Task: estimate the r²SCAN result for Hf2VIr3 (space group R-3m, No. 166).
Answer: average interband ε₂ between 800 and 2500 nm 35

Task: estimate the r²SCAN result for Mg5Sb4 (space group Cmce, No. 64).
Answer: absorptive part of the interband relative permittivity at 3 eV 22 and absorptive part of the interband relative permittivity at 5 eV 7.5

Q: What does r²SCAN+rVV10 give for La3Al2I2 (space group C2/m, No. 12)?
A: The n(La 5d) per atom summed over filled states is 2.2, the barycentre of the filled part of the La 5d band referenced to the Fermi energy is -1.87 eV, the n(La 4f) per atom summed over filled states is 0.1, the barycentre of the filled part of the La 4f band referenced to the Fermi energy is -1.79 eV, the n(Al 3p) per atom summed over filled states is 2.2 and the barycentre of the filled part of the Al 3p band referenced to the Fermi energy is -1.78 eV.

Task: estimate the r²SCAN+SOC result for W5Ru3 (space group P4/mmm, No. 123).
Answer: N(E) within ~0.2 eV of E_F 1.232 states/eV per atom

Q: What does r²SCAN give for ScRh3C (space group Pm-3m, No. 221)?
A: The phonon free energy at 50 K is 42 meV atom⁻¹, the phonon free energy at 100 K is 38 meV atom⁻¹, the phonon free energy at 200 K is 22 meV atom⁻¹, the phonon free energy at 298 K is -5 meV atom⁻¹, the phonon free energy at 600 K is -126 meV atom⁻¹ and the phonon free energy at 1000 K is -345 meV atom⁻¹.

Task: estimate the r²SCAN result for Ru3IrO8 (space group Immm, No. 71) (at a temperature of 600 K).
Answer: κ_ph ∥ a 39 W/(m K), lattice thermal conductivity κ_l in the b direction 25 W/(m K) and c-axis phonon thermal conductivity k_ph 22 W/(m K)

Q: What does HSE06 with spin–orbit coupling give for Ba2GaSnAs (space group P21/m, No. 11)?
A: The electrical conductivity per relaxation time σ/τ of the undoped material at 300 K is 0.046 ×10¹⁸ per Ω m s, the electrical conductivity per relaxation time σ/τ of the undoped material at 600 K is 0.94 ×10¹⁸ per Ω m s and the electrical conductivity per relaxation time σ/τ of the undoped material at 900 K is 3.1 ×10¹⁸ per Ω m s.

Q: What does r²SCAN+rVV10 give for RbNpH2Br8 (space group P-1, No. 2)?
A: The electron effective mass along b is 6.0 m_e.

Task: estimate the r²SCAN result for CaBiO3 (space group R-3, No. 148).
Answer: E_form -1.9 eV per atom

Q: What does r²SCAN+rVV10 give for amorphous Si0.811B0.189:H (5 at.% H, mass density 2.435 g cm⁻³) (remark: a learned potential made the glass)?
A: The c_v (harmonic, 100 K) is 0.302 kJ/(kg K), the c_v (harmonic, 150 K) is 0.478 kJ/(kg K), the c_v (harmonic, 200 K) is 0.614 kJ/(kg K), the c_v (harmonic, 250 K) is 0.714 kJ/(kg K), the c_v (harmonic, 300 K) is 0.785 kJ/(kg K) and the c_v (harmonic, 400 K) is 0.876 kJ/(kg K).

Task: estimate the r²SCAN+rVV10 result for Ba2GaAsN (space group P21/m, No. 11).
Answer: unscreened Drude plasma frequency ħω_p 2.33 eV, lowest unscreened intraband plasma energy over electric-field directions 1.15 eV, energy of the lowest-lying plasmon 11.10 eV, solar absorptance of an opaque sample 69 %, T_vis of a 10 nm film 55 % and hyperbolic bandwidth 0.35 eV

Task: estimate the r²SCAN result for Sr2InAu3Sn4 (space group P-4m2, No. 115) (remark: doubtful: the k-mesh, or the interpolation on it, may be too coarse).
Answer: length of lattice vector a 4.617 Å and c-axis length 12.09 Å